Calculated properties

CoAsS(120) with a TaBO4(100) overlayer; r2SCAN+rVV10 with HSE06 band edges; valence offset (film less substrate) -2.89 eV; conduction offset (film less substrate) 0.62 eV
ZnSe(110) with a Si3Ge(112) [diamond structure (110)] overlayer; HSE06 (remark: not checked against measurements); valence offset (film less substrate) 1.10 eV; conduction offset (film less substrate) -0.41 eV
Fm-3m K2Pt(111) on Pnma MoO3(100); r2SCAN+rVV10 with HSE06 band edges; valence offset (film less substrate) 2.27 eV; conduction offset (film less substrate) 0.90 eV
Pnma SnS(100) on Pnma BaH2(001); r2SCAN+rVV10 with HSE06 band edges; valence offset (film less substrate) 1.58 eV; conduction offset (film less substrate) -1.08 eV
GaSe(0001) [P6_3/mmc] with a KBr(100) overlayer; r2SCAN+rVV10 with HSE06 band edges; valence offset (film less substrate) -1.22 eV; conduction offset (film less substrate) 2.50 eV
PbSe(100) with a K2PdCl6(100) overlayer; r2SCAN+rVV10 with HSE06 band edges; valence offset (film less substrate) -2.11 eV
MgTe(10-10) with a CaF2(111) overlayer; r2SCAN+rVV10 with HSE06 band edges; valence offset (film less substrate) -4.89 eV; conduction offset (film less substrate) 1.49 eV
Sm2O2Te(103) with a BaMg2Sb2(0001) overlayer, lattice match 2; r2SCAN+rVV10 with HSE06 band edges (remark: 4f levels left out); valence offset (film less substrate) 0.558 eV; conduction offset (film less substrate) -0.301 eV